Calculated properties

Formula, Space group, Method, Hole density-of-states effective mass (HSE06) [m₀]
orthorhombic ZnSiN₂, Pna2₁, "HSE06 with spin-orbit coupling where it matters, at 300 K", 3.52